Computed values

r²SCAN gives Ni6ZnAl3 (P21/m) a resistivity–mean free path product along the worst axis of 24.5 ×10⁻¹⁶ Ω m².
HSE06, as a correction to r2SCAN+rVV10 gives a Bi2Cr4O15(001) slab (C2) a surface IP_HSE06 of 9.54 eV and a surface hybrid-functional (HSE06) electron affinity at the most stable facet of 6.58 eV.
r2SCAN+rVV10 shifted to the HSE06 gap gives C8H9NO3 (P21) a refractive index n for 589 nm light polarised at 34° to the c axis of 1.57, a refractive index n along [010] at λ = 589 nm of 1.79 and a real part of the refractive index at 589 nm with the electric field 46° off the a axis of 2.13.
r²SCAN predicts that Al2O7Rb2Sb2 (P-3m1) (at 300 K) has an upper cut-off frequency enclosing 50% of the integrated spectral thermal conductivity κ(ω) of 55 cm-1 and an upper cut-off frequency enclosing 90% of the integrated spectral thermal conductivity κ(ω) of 146 cm-1.
r2SCAN+rVV10 gives F-43m BN(110) on Fm-3m SrS(100) an interface separation energy of 0.34 J/m^2, a minimum distance across the interface d_min of 3.11 Å and an interface dipole barrier of 0.26 eV.
r²SCAN predicts that Mg2CuAu4 (I4/mmm) has a bulk elastic modulus of 105 GPa.
r²SCAN predicts that F12HfK6 (R-3) has a total magnetic moment per atom of 0.11 μ_B/atom.
r2SCAN+rVV10 gives BaMnC (P4/nmm) a hyperbolic bandwidth of 0.00 eV and an average imaginary part of the interband relative permittivity (800–2500 nm) of 23.
HSE gives YbNiGe (Pnma) a computed electronic band gap of 0.00 eV.
r2SCAN+U predicts that NiO4Ta (I4_1md) (at 300 K) has a phononic part of the thermal conductivity for heat flow along the crystallographic a axis of 7.6 W m-1 K-1, a lattice thermal conductivity along the b axis of 7.6 W m-1 K-1 and a κ_L,c of 9.9 W m-1 K-1.
r2SCAN+rVV10 gives C5H4BrNO3 (Pna2_1) an average Bader charge of C of 0.29 e, an average Bader charge of H of 0.14 e, an average Bader charge of O of -0.72 e, an average Bader charge of N of 0.27 e and an average Bader charge of Br of -0.13 e.
MS-B86bl gives MgN4WZn2 (I-42m) an electron band mass of 0.60 mₑ.